crystal	symmetry	theory	result
CaPbZr2O6	No. 25	PBEsol	volume of the unit cell (Z = 1) 142.0 Å³
NaBr2(ClO2)	C2	r2SCAN	volume of the unit cell (12 atoms) 319.2 Å³
InGaS3	No. 8	PBE	volume of the unit cell (20 atoms) 441.9 Å³
BaTa7O9	No. 123	PET-OMAD-S (machine-learned potential)	volume of the unit cell 214.5 Å³; number of formula units Z 1
Au2Ga2Se3Te	No. 5	PET-MAD-S 1.6+D3(BJ) (machine-learned potential)	volume of the unit cell (16 atoms) 400.1 Å³
CuZn2AlS4	I-42m	PET-OMAD-S (machine-learned potential)	volume of the unit cell 298.1 Å³; number of formula units Z 2
PdSn4	Ccce	r2SCAN	volume of the unit cell (Z = 4) 483.9 Å³
Y2CoSiGe	C2/m	PBE	volume of the unit cell (20 atoms) 386.8 Å³
ZnAl2SeTe3	P1	PBEsol	volume of the unit cell 198.3 Å³; number of formula units Z 1
Cu6GaSb	Pmm2	LDA	volume of the unit cell (8 atoms) 103.1 Å³
HfTiNbRuN4	No. 10	PBEsol	volume of the unit cell (8 atoms) 82.15 Å³
Ge2SnN4	No. 6	PET-OMAD-S (machine-learned potential)	volume of the unit cell 189.5 Å³; number of atoms in the cell 14
SrRuSiO5	C2/c	r2SCAN	volume of the unit cell (32 atoms) 392.3 Å³
Cu2GaAlSeS3	P1	r2SCAN	volume of the unit cell 153.6 Å³; number of formula units Z 1; volume per atom 19.20 Å³
Sr2PdCu	No. 160	HSE06	volume of the unit cell (hexagonal axes) 395.1 Å³; number of atoms in the cell 12
Mg2Co2CuO5	No. 38	PET-OMat-S (machine-learned potential)	volume of the unit cell (20 atoms) 213.3 Å³